DFT results

| formula | space group | method | slope of E_g versus pressure [meV/GPa] | computed change in band gap per unit volumetric strain [eV] | computed dE_g^dir/d ln V [eV] | logarithmic derivative of the magnetic moment with respect to volume | bulk modulus [GPa] |
|---|---|---|---|---|---|---|---|
| GaAl2VO6 | R3 | r2SCAN+U | -1.2 | 0.29 | 0.56 | 0.11 | 238 |